Simulation summary

crystal & space group & theory & remark & result & expt. \\
\hline
Cs$_{2}$RbTiCl$_{6}$ & C2/m & r2SCAN+U+rVV10 & - & E$_{hull}$ 8 meV atom⁻¹; volumetric mass density 3.14 g cm⁻³ & - \\
FrNa$_{2}$Be$_{6}$(BO$_{3}$)$_{5}$ & C2 & r2SCAN & - & E$_{hull}$ 5 meV atom⁻¹; volumetric mass density 3.16 g cm⁻³; formation enthalpy with spin-orbit coupling -2.704 eV atom⁻¹ & - \\
magnesium indium sulfide & I-42m & r2SCAN+rVV10 & - & E$_{hull}$ 60 meV atom⁻¹; cohesive energy E$_{c}$ 3.77 eV atom⁻¹; volumetric mass density 3.65 g cm⁻³ & MgIn2S4 (spinel, Fd-3m): density = 4.132 g/cm³ (X-ray density) \\
Li$_{5}$PuO$_{6}$ & C2/m & r2SCAN & - & E$_{hull}$ 0.0 meV atom⁻¹; cohesive energy E$_{c}$ 4.71 eV atom⁻¹; volumetric mass density 5.53 g cm⁻³; formation enthalpy with spin-orbit coupling -2.415 eV atom⁻¹ & - \\
calcium hexaborate & P2$_{1}$/c & r2SCAN & - & E$_{hull}$ 0.0 meV atom⁻¹; cohesive energy E$_{c}$ 6.71 eV atom⁻¹; volumetric mass density 2.54 g cm⁻³ & density = 2.546 g/cm³ (single crystal, X-ray density, X-ray diffraction) \\
C$_{14}$H$_{8}$Cl$_{2}$F$_{4}$Hg$_{2}$O$_{2}$ & Cc & r2SCAN+rVV10 & - & E$_{hull}$ 326 meV atom⁻¹; cohesive energy E$_{c}$ 4.78 eV atom⁻¹; volumetric mass density 3.19 g cm⁻³; formation enthalpy with spin-orbit coupling -0.406 eV atom⁻¹ & - \\
C$_{14}$H$_{12}$BrF$_{3}$O$_{2}$ & P2$_{1}$ & r2SCAN+rVV10 & - & E$_{hull}$ 236 meV atom⁻¹; cohesive energy E$_{c}$ 4.91 eV atom⁻¹; volumetric mass density 1.75 g cm⁻³ & - \\
kesterite-type Ag$_{2}$ZnGeSe$_{4}$ & - & r2SCAN & - & E$_{hull}$ 0.0 meV atom⁻¹; cohesive energy E$_{c}$ 3.05 eV atom⁻¹; volumetric mass density 5.60 g cm⁻³ & - \\
Fe$_{2}$HBr$_{8}$ & C2/m & r2SCAN+U+rVV10 & - & E$_{hull}$ 122 meV atom⁻¹; volumetric mass density 3.81 g cm⁻³ & - \\
Pa$_{2}$SeCl$_{8}$ & C2/m & r2SCAN+rVV10 & - & E$_{hull}$ 88 meV atom⁻¹; cohesive energy E$_{c}$ 4.45 eV atom⁻¹; volumetric mass density 3.68 g cm⁻³; formation enthalpy with spin-orbit coupling -2.012 eV atom⁻¹ & - \\
Tl$_{3}$RhF$_{7}$ & P1 & r2SCAN+rVV10 & - & E$_{hull}$ 56 meV atom⁻¹; cohesive energy E$_{c}$ 3.64 eV atom⁻¹; volumetric mass density 7.48 g cm⁻³; formation enthalpy with spin-orbit coupling -1.860 eV atom⁻¹ & - \\
MgCoO$_{2}$ & P2$_{1}$/m & r2SCAN+U & - & E$_{hull}$ 4 meV atom⁻¹; volumetric mass density 5.04 g cm⁻³ & - \\
Sr3Mg2Zn2 & Pbcm & r2SCAN & - & E$_{hull}$ 45 meV atom⁻¹; cohesive energy E$_{c}$ 1.80 eV atom⁻¹; volumetric mass density 3.33 g cm⁻³ & - \\
GdCl$_{2}$F & C2/c & r2SCAN & - & E$_{hull}$ 0.0 meV atom⁻¹; cohesive energy E$_{c}$ 5.08 eV atom⁻¹; volumetric mass density 4.82 g cm⁻³ & - \\
YSnF$_{7}$ & P2$_{1}$/c & r2SCAN & - & E$_{hull}$ 0.0 meV atom⁻¹; cohesive energy E$_{c}$ 5.02 eV atom⁻¹; volumetric mass density 4.33 g cm⁻³; formation enthalpy with spin-orbit coupling -3.514 eV atom⁻¹ & - \\
Fr2EuCl4 & I4/mmm & r2SCAN+rVV10 & - & E$_{hull}$ 17 meV atom⁻¹; volumetric mass density 4.54 g cm⁻³; formation enthalpy with spin-orbit coupling -2.495 eV atom⁻¹ & - \\
K2S & P63/mmc & r2SCAN+rVV10 & - & E$_{hull}$ 41 meV atom⁻¹; cohesive energy E$_{c}$ 2.87 eV atom⁻¹; volumetric mass density 2.21 g cm⁻³ & K2S (Fm-3m): cohesive energy = 199.9 kcal/mol; K2S (cubic, Fm-3m): density = 1.74 g/cm³ (298 K) \\
LaBr2F & R3m & r2SCAN+rVV10 & - & E$_{hull}$ 3 meV atom⁻¹; cohesive energy E$_{c}$ 5.08 eV atom⁻¹; volumetric mass density 4.93 g cm⁻³ & - \\
AcHCl2 & P21/m & r2SCAN & - & E$_{hull}$ 21 meV atom⁻¹; cohesive energy E$_{c}$ 4.25 eV atom⁻¹; volumetric mass density 5.10 g cm⁻³; formation enthalpy with spin-orbit coupling -2.131 eV atom⁻¹ & - \\
Cd3VCl8 & R-3m & r2SCAN+U+rVV10 & - & E$_{hull}$ 5 meV atom⁻¹; volumetric mass density 3.87 g cm⁻³ & - \\
AcSbO4 & P21/c & r2SCAN & - & E$_{hull}$ 0.0 meV atom⁻¹; cohesive energy E$_{c}$ 5.50 eV atom⁻¹; volumetric mass density 7.33 g cm⁻³; formation enthalpy with spin-orbit coupling -2.587 eV atom⁻¹ & - \\
RhAt$_{3}$ & C2/m & r2SCAN+rVV10 & - & E$_{hull}$ 0.0 meV atom⁻¹; volumetric mass density 8.65 g cm⁻³; formation enthalpy with spin-orbit coupling -0.122 eV atom⁻¹; D(E$_{F}$) with spin-orbit interaction 0.12 per eV per atom & - \\
KPuO$_{3}$ & Pm-3m & r2SCAN+U & - & E$_{hull}$ 31 meV atom⁻¹; volumetric mass density 7.09 g cm⁻³ & - \\
MgN$_{2}$I$_{2}$ & C2/m & r2SCAN+rVV10 & - & E$_{hull}$ 11 meV atom⁻¹; cohesive energy E$_{c}$ 3.60 eV atom⁻¹; volumetric mass density 3.40 g cm⁻³; formation enthalpy with spin-orbit coupling -0.730 eV atom⁻¹ & - \\
Cu3O2(SO4) & P21 & r2SCAN & - & E$_{hull}$ 79 meV atom⁻¹; cohesive energy E$_{c}$ 4.13 eV atom⁻¹; volumetric mass density 4.76 g cm⁻³ & - \\
(HCl)$_{2}$(Cl$_{2}$) & Cm & r2SCAN+rVV10 & - & E$_{hull}$ 29 meV atom⁻¹; cohesive energy E$_{c}$ 2.11 eV atom⁻¹; volumetric mass density 1.85 g cm⁻³ & - \\
CsYNiCl6 & P312 & r2SCAN+U+rVV10 & - & E$_{hull}$ 62 meV atom⁻¹; volumetric mass density 2.85 g cm⁻³ & - \\
Er(OH)$_{2}$Cl & P2$_{1}$/m & r2SCAN+rVV10 & 4f levels left out & E$_{hull}$ 0.0 meV atom⁻¹; volumetric mass density 5.78 g cm⁻³ & - \\
BaSrH3Br & P3m1 & r2SCAN & - & E$_{hull}$ 29 meV atom⁻¹; cohesive energy E$_{c}$ 3.17 eV atom⁻¹; volumetric mass density 4.26 g cm⁻³ & - \\
CsCaPS$_{4}$ & P2$_{1}$/m & r2SCAN+rVV10 & - & E$_{hull}$ 0.0 meV atom⁻¹; cohesive energy E$_{c}$ 4.06 eV atom⁻¹; volumetric mass density 2.95 g cm⁻³ & - \\
Cs$_{4}$CaNp$_{3}$O$_{12}$ & Im-3m & r2SCAN & - & E$_{hull}$ 30 meV atom⁻¹; cohesive energy E$_{c}$ 5.44 eV atom⁻¹; volumetric mass density 7.25 g cm⁻³; formation enthalpy with spin-orbit coupling -2.869 eV atom⁻¹ & - \\
CaSiCl & R-3m & r2SCAN+rVV10 & - & E$_{hull}$ 56 meV atom⁻¹; cohesive energy E$_{c}$ 4.35 eV atom⁻¹; volumetric mass density 2.38 g cm⁻³ & - \\